First-principles data

Compound	Symmetry	System	Theory	Maximum S²σ/τ at 300 K for abs(S) ≥ 100 μV/K [×10¹⁰ W/(m K² s)]	Maximum S²σ/τ at 600 K for abs(S) ≥ 100 μV/K [×10¹⁰ W/(m K² s)]
Zn8Se7S	F-43m, No. 216	valence-band holes	r²SCAN+SOC	6.9	25